Computed values

With PBEsol, we obtain for cubic Nb₆RhAu(221) (space group Pm3̄) a work function of 4.0 eV.
Calculations on orthorhombic NbRhGe(210) (space group Pnma) (outermost layer Ge, subsurface Nb) with r2SCAN yield a work function of 4.6 eV.
Calculations on the (0001) surface of Sc3Mg2Pd3 (space group P63/mcm) with r2SCAN yield a work function of 3.5 eV.
With r2SCAN, we obtain for tetragonal Co₄Pt₅(301) (space group I4/mmm) a work function of 5.2 eV.
With r²SCAN+rVV10, we obtain for tetragonal CaNi₂Ge₂(105) (space group I4/mmm) (spin polarization neglected) a work function of 3.7 eV.
With r2SCAN, we obtain for tetragonal ZrMn₄Al₈(101) (space group I4/mmm) (outermost layer Al, subsurface Al and Mn₂Al₂) a work function of 4.3 eV.
With optB86b-vdW, we obtain for the (101) surface of LaCo2As2 (space group I4/mmm) (11.2 Å film) a work function of 4.6 eV.
Calculations on cubic WAl₁₂(110) (space group Im3̄) (outermost layer 2 Al, subsurface 2 Al and 2 Al) with r2SCAN yield a work function of 4.7 eV.